First-principles data

Calculations on MnSc2S4 [Fd-3m] with r2SCAN, quasi-harmonic to first order, at constant pressure, with the electrons' part, if any yield a Cp(300 K) from r2SCAN of 158.9 J/(mol K). Calculations on CaNiSrZn [R3m, No. 160] with r2SCAN+rVV10 yield a distance to the convex hull of 32 meV per atom, a cohesive energy per atom of 2.83 eV atom⁻¹, a N(EF) of 0.59 per eV per atom, a Sommerfeld constant without mass enhancement of 5.52 mJ/(mol K²) and a mass density of 3.68 g/cm3.